DFT results

tetragonal BaRh<sub>2</sub>P<sub>2</sub>(103) surface in I4/mmm, #139 | r²SCAN | work function 3.6 eV
triclinic Li<sub>6</sub>Be<sub>3</sub>(BO<sub>3</sub>)<sub>4</sub> in P-1, #2 | r²SCAN | conduction-band density-of-states effective mass 0.76 m_0 | effective DOS N<sub>c</sub> (T = 300 K) 1.7e+19 cm^-3 | E<sub>CB2</sub> − E<sub>CB1</sub> 0.76 eV | valence-band hole effective mass 7.5 m_0 | valence band DOS mass 8.8 m_0 | effective density of states in the valence band at room temperature 6.5e+20 cm^-3